Computed values

RaPaO3 in #62 | r2SCAN | electron effective mass 0.37 m₀
Cs2BaPbSb2 in #26 | r²SCAN+rVV10 | electron effective mass 0.46 m₀